Simulation summary

inverse trirutile Cr2WO6 / harmonic phonons (r2SCAN+U, with PBEsol+U's Born charges) / ratio of the lowest phonon gap's upper edge to its lower (1 if there is no gap) by r2SCAN+U 1.07 / zero-point energy by r2SCAN+U 77.3 meV per atom / vibrational entropy at 298 K by r2SCAN+U 136.8 J/(mol K) / harmonic heat capacity at 298 K by r2SCAN+U 160.2 J/(mol K)
Li2MnO2F (C2/m) / harmonic phonons (r2SCAN+U, with PBEsol+U's Born charges) / ratio of the lowest phonon gap's upper edge to its lower (1 if there is no gap) by r2SCAN+U 1 / zero-point energy by r2SCAN+U 64.3 meV per atom / vibrational entropy at 298 K by r2SCAN+U 106.2 J/(mol K) / harmonic heat capacity at 298 K by r2SCAN+U 117.0 J/(mol K)
tetragonal dilithium nickel tetrafluoride (Li2NiF4) (I4/mmm) / harmonic phonons (r2SCAN+U, with PBE+U's Born charges) / ratio of the lowest phonon gap's upper edge to its lower (1 if there is no gap) by r2SCAN+U 1 / zero-point energy by r2SCAN+U 54.6 meV per atom / vibrational entropy at 298 K by r2SCAN+U 148.4 J/(mol K) / harmonic heat capacity at 298 K by r2SCAN+U 145.6 J/(mol K)
rhombohedral CoMnF6 (R-3) / harmonic phonons (r2SCAN+U, with PBE+U's Born charges) / ratio of the lowest phonon gap's upper edge to its lower (1 if there is no gap) by r2SCAN+U 1.26 / zero-point energy by r2SCAN+U 59.0 meV per atom / vibrational entropy at 298 K by r2SCAN+U 170.4 J/(mol K) / harmonic heat capacity at 298 K by r2SCAN+U 160.8 J/(mol K)
cubic Ba2NiUO6 (Fm-3m) / harmonic phonons (r2SCAN+U, with PBE+U's Born charges) / ratio of the lowest phonon gap's upper edge to its lower (1 if there is no gap) by r2SCAN+U 1.04 / zero-point energy by r2SCAN+U 49.9 meV per atom / vibrational entropy at 298 K by r2SCAN+U 262 J/(mol K) / harmonic heat capacity at 298 K by r2SCAN+U 211 J/(mol K) / frequency of the octahedra's tilt (negative if imaginary) by r2SCAN+U 59 cm⁻¹
cubic CaCoO2 (Fd-3m) / harmonic phonons (r2SCAN+U, with PBE+U's Born charges) / ratio of the lowest phonon gap's upper edge to its lower (1 if there is no gap) by r2SCAN+U 1 / zero-point energy by r2SCAN+U 55.6 meV per atom / vibrational entropy at 298 K by r2SCAN+U 82.0 J/(mol K) / harmonic heat capacity at 298 K by r2SCAN+U 82.8 J/(mol K)
trigonal KNiCrF6 (P-31c), element: Ni / harmonic phonons (r2SCAN+U+rVV10, with PBEsol+U's Born charges) / ratio of the lowest phonon gap's upper edge to its lower (1 if there is no gap) by r2SCAN+U 1.06 / zero-point energy by r2SCAN+U 53.7 meV per atom / vibrational entropy at 298 K by r2SCAN+U 214.2 J/(mol K) / harmonic heat capacity at 298 K by r2SCAN+U 186.3 J/(mol K) / mean frequency of Ni's vibrations by r2SCAN+U 233 cm⁻¹ / mean force constant of Ni by r2SCAN+U 244 N/m